Calculated properties

At the phonons alone in r2SCAN, at 300 K level, PrB2C2 (P4/mbm) shows a mean free path of electrons at 300 K in r2SCAN of 10.7 nm.
According to phonons alone in r2SCAN, at 300 K, NiP2 (#58) has a mean free path of electrons at 300 K in r2SCAN of 27.2 nm.